Calculated properties

Crystal & Symmetry & Case & Method & Result & observed \\
\hline
moissanite-6H (carborundum) & - & (11$\bar{2}$0) surface & HSE06, as a correction to r²SCAN+rVV10 & surface ionisation energy by HSE06 6.49 eV; surface electron affinity by HSE06 at the most stable face 3.57 eV & SiC (6H, P63mc): surface electron affinity 3.8 eV; SiC (cubic, F-43m): surface ionisation energy 7 eV (photoemission threshold) \\
triclinic C18H18AuN6NaO2S6 & No. 2 & - & r²SCAN+rVV10 & mean Bader charge (S) 0.39 e & - \\